Within r2SCAN+rVV10, BaAgZnBi2 (I-4m2) is found to have a product of resistivity and electron mean free path along the least favourable axis of 31.6 ×10⁻¹⁶ Ω m².

YbAuSn (Imm2) was studied in r²SCAN, where its product of resistivity and electron mean free path along the least favourable axis equals 52.7 ×10⁻¹⁶ Ω m².

Within r²SCAN, LaY3Ni8 (R3m) is found to have a product of resistivity and electron mean free path along the least favourable axis of 28.8 ×10⁻¹⁶ Ω m².

Within r²SCAN, Y4PdS2 (Cmcm) is found to have a product of resistivity and electron mean free path along the least favourable axis of 61.2 ×10⁻¹⁶ Ω m² and a degree of spin polarization of the current of -16 %.

SrCo4Al8 (I4/mmm) was studied in r²SCAN, where its product of resistivity and electron mean free path along the least favourable axis equals 18.6 ×10⁻¹⁶ Ω m² and its degree of spin polarization of the current equals 41 %.

Within r²SCAN, NaPd4As3 (Imm2) is found to have a product of resistivity and electron mean free path along the least favourable axis of 22.2 ×10⁻¹⁶ Ω m².

CaPd4Ga2 (P42/mnm) was studied in r²SCAN, where its product of resistivity and electron mean free path along the least favourable axis equals 18.7 ×10⁻¹⁶ Ω m².

Within r²SCAN, Ti2Pd3Cu2 (C2/m) is found to have a product of resistivity and electron mean free path along the least favourable axis of 25.2 ×10⁻¹⁶ Ω m².

Within r²SCAN, Ti5NiPd4 (P4/mmm) is found to have a product of resistivity and electron mean free path along the least favourable axis of 12.8 ×10⁻¹⁶ Ω m² and a degree of spin polarization of the current of 4 %.

Ti5VRu4 (P4/mmm) was studied in r²SCAN, where its product of resistivity and electron mean free path along the least favourable axis equals 29.9 ×10⁻¹⁶ Ω m².

Within r²SCAN, Zr5Sn3Te (P63/mcm) is found to have a product of resistivity and electron mean free path along the least favourable axis of 49.9 ×10⁻¹⁶ Ω m².

CrMn2Fe5 (I4/mmm) was studied in r²SCAN, where its product of resistivity and electron mean free path along the least favourable axis equals 12.2 ×10⁻¹⁶ Ω m² and its degree of spin polarization of the current equals 28 %.